DFT results

| Formula | Symmetry | Case | Method | Remark | Result | observed |
|---|---|---|---|---|---|---|
| As2Te2Se | R-3m | interstitial Li | the study of a defect (r2SCAN+rVV10, against HSE06's band edges) | - | defect's formation energy in mid-gap, under the growth that favours it 0.96 eV; interstitial's formation energy in mid-gap, from its element -1.15 eV | - |
| Hf3FeRu2 | No. 123 | - | r2SCAN + SOC | - | magnetic anisotropy constant -0.28 MJ/m³ | - |
| ZnTlAlSeTe3 | No. 1 | - | DFT-LDA | - | energy of formation -0.34 eV per atom | - |
| Ca2SiO4 | No. 70 | - | HSE | - | lowest optical phonon at the zone centre (negative if imaginary) 117.0 cm⁻¹ | - |
| B2 SrO | - | - | r²SCAN | - | density 5.76 g/cm³; energy above competing phases 381 meV/atom; cohesive energy 4.91 eV/atom | SrO (Fm-3m): density 4.9 g/cm³, cohesive energy 5.205 eV per atom |
| CuHg2AlTe4 | No. 31 | electrons in the conduction band | HSE06 + SOC | - | Seebeck coefficient at 300 K (doping 1e+18 per cm³) -180 μV/K; Seebeck coefficient at 300 K (doping 1e+19 per cm³) -59 μV/K; Seebeck coefficient at 300 K (doping 1e+20 per cm³) -50 μV/K | - |
| amorphous B45N45H10 at 3.070 g/cm³ | - | - | r2SCAN+rVV10 | a learned potential made the glass; the glass is under strong stress; this method failed its lab check; its conductivities tend to be low | Allen-Feldman thermal conductivity (600 K) 3.35 W/(m K) | - |
| Mg6AgIn5 | No. 65 | - | r²SCAN | - | resistivity times mean free path along worst axis 10.9 ×10⁻¹⁶ Ω m² | - |